Calculated properties

| Compound | Method | Remark | Total thermal conductivity at 600 K [W/m·K] |
|---|---|---|---|
| Zr–Y metallic glass (51 at.% Zr and 49 at.% Y) | r2SCAN | a learned potential made the glass; some cells are partly ordered; this method failed its lab check | 7.89 |
| amorphous Cu58Si28P14 | r2SCAN | a learned potential made the glass; this method failed its lab check | 7.24 |
| W–Ti metallic glass (72 at.% W and 28 at.% Ti) | r2SCAN | a learned potential made the glass; some cells are partly ordered; this method failed its lab check | 10.7 |